First-principles data

When a CuAu (101)/rhombohedral perovskite-type LaAlO₃ (112̄0) stack is calculated with r2SCAN+rVV10 with HSE06 band edges, the E_c − E_F at the interface is 1.84 eV.